Calculated properties

formula	space group	functional	result
rhombohedral PbSi4Te4Se	No. 160	vdW-DF-cx	cell volume (hexagonal axes, Z = 3) 760.5 Å³
InGa2Sn3	I-4m2	PET-OMAD-S (machine-learned potential)	cell volume (12 atoms) 286.9 Å³
tetragonal Ni4Nb	No. 87	LDA	cell volume 113.2 Å³; number of atoms in the cell 10
ThZrNbSb	P21/m	r2SCAN	cell volume (Z = 2) 200.3 Å³
tetragonal sodium niobate	No. 122	r2SCAN	cell volume (Z = 8) 567.2 Å³
orthorhombic sodium hydrosulfide	No. 26	PET-OMAD-S (machine-learned potential)	cell volume (Z = 4) 258.8 Å³; volume per atom 21.57 Å³
CsYCu2OI4	C2/m	r2SCAN	cell volume (Z = 16) 4671 Å³
hawleyite (cadmium sulfide)	-	PBE+D3	cell volume 200.6 Å³; number of formula units Z 4